{"formula": "Li1 Na3 O2", "sg": "P4_2/mnm", "xc": "DFT (r2SCAN)", "unit cell volume [Å³]": 171.7, "number of formula units Z": 2, "volume per atom [Å³]": 14.31}
{"formula": "Ta2NbW9", "sg": "Immm", "xc": "PET-MAD-S 1.6 (machine-learned potential)", "unit-cell volume [Å³]": 393.4, "number of atoms in the cell": 24, "volume per atom [Å³]": 16.39}
{"formula": "Al4 Mo1 Nb3", "sg": "Fmm2", "xc": "SevenNet-0 (machine-learned potential)", "unit cell volume (32 atoms) [Å³]": 532.0}
{"formula": "Al3 Co1 Ir2", "sg": "P-3m1", "xc": "PET-OMAD-S (machine-learned potential)", "cell volume [Å³]": 76.60, "number of atoms in the cell": 6, "volume per atom [Å³]": 12.77}
{"formula": "Sc1 Te4 Zr2", "sg": "C2/m", "xc": "r2SCAN+rVV10", "unit cell volume (Z = 2) [Å³]": 384.9}
{"formula": "Ba1 C2", "sg": "P6/mmm", "xc": "TPSS", "unit cell volume (Z = 1) [Å³]": 37.26, "volume per atom [Å³]": 12.42}
{"formula": "Hf1 Ru1 Sc1", "sg": "Pmmm", "xc": "DFT (r2SCAN)", "volume of the unit cell (12 atoms) [Å³]": 224.8, "volume per atom [Å³]": 18.73}
{"formula": "Hf3 O8 Zr1", "sg": "I-42m", "xc": "DFT (PBEsol)", "unit cell volume [Å³]": 263.7, "number of formula units Z": 2}
{"formula": "Hf1 O6 Pb1 Sr1 Zr1", "sg": "F-43m", "xc": "DFT (PBE)", "cell volume V (40 atoms) [Å³]": 578.1, "volume per atom [Å³]": 14.45}
{"formula": "Bi1 I1 Te1", "sg": "P2_1/c", "xc": "PBE+D3(BJ)", "volume of the unit cell [Å³]": 458.2, "number of formula units Z": 4}
{"formula": "C1 Sb1 Ti3", "sg": "Cmcm", "xc": "DFT (PBEsol)", "unit-cell volume [Å³]": 297.8, "number of atoms in the cell": 20}
{"formula": "Al1 Cu1 Hg2 S3 Se1", "sg": "Cm", "xc": "PET-OMAD-S (machine-learned potential)", "unit cell volume (16 atoms) [Å³]": 354.8}
{"formula": "Sc1 Ti1 Zn1", "sg": "P4/nmm", "xc": "r2SCAN+SOC", "conventional cell volume (6 atoms) [Å³]": 109.6}
{"formula": "ordered CdSe0.5Te0.5", "sg": "P3m1", "xc": "bond-order (force field)", "unit cell volume (4 atoms) [Å³]": 122.7}
{"formula": "Pb1 Zr1", "sg": "Cmcm", "xc": "OFR2", "unit cell volume [Å³]": 194.2, "number of atoms in the cell": 8}
{"formula": "Al1 Ca1 La1 Sn1", "sg": "Amm2", "xc": "PET-MAD-S 1.6 (machine-learned potential)", "unit-cell volume [Å³]": 239.2, "number of formula units Z": 2}
{"formula": "Mg2 O3 Zn1", "sg": "I4/mmm", "xc": "DFT (PBEsol)", "unit cell volume (Z = 2) [Å³]": 113.8}
{"formula": "N1 Sc3 Si1", "sg": "P4/mbm", "xc": "DFT (r2SCAN)", "volume of the conventional unit cell (Z = 2) [Å³]": 162.9, "volume per atom [Å³]": 16.29}
{"formula": "Ta1 W2", "sg": "P6_3/mmc", "xc": "DFT (r2SCAN)", "cell volume V [Å³]": 207.7, "number of formula units Z": 4}
{"formula": "Ga2 In2 P3 Sb1", "sg": "Amm2", "xc": "DFT (PBEsol)", "conventional cell volume [Å³]": 395.5, "number of formula units Z": 2}
{"formula": "Al1 In3 O8 Zn2", "sg": "R-3m", "xc": "r2SCAN+D4", "unit-cell volume (hexagonal axes) [Å³]": 495.5, "number of formula units Z": 3}
{"formula": "Al6 Ir1 Y1", "sg": "P4/mmm", "xc": "DFT (r2SCAN)", "cell volume [Å³]": 149.5, "number of atoms in the cell": 8}
{"formula": "Ag3 Ge1 S4", "sg": "I-42m", "xc": "MACE-MPA-0 (machine-learned potential)", "cell volume (Z = 2) [Å³]": 368.3}
{"formula": "Si2 Sn1", "sg": "P3m1", "xc": "DFT (PBEsol)", "cell volume (6 atoms) [Å³]": 147.1}